Computed values

compound; space group; theory; isochoric heat capacity (50 K) [J/(mol K)]; isochoric heat capacity (100 K) [J/(mol K)]; isochoric heat capacity (200 K) [J/(mol K)]; isochoric heat capacity (298 K) [J/(mol K)]; isochoric heat capacity (600 K) [J/(mol K)]; isochoric heat capacity (1000 K) [J/(mol K)]
Al2ClH6LiO6; P63/mcm; r²SCAN+rVV10; 24; 66; 155; 221; 304; 339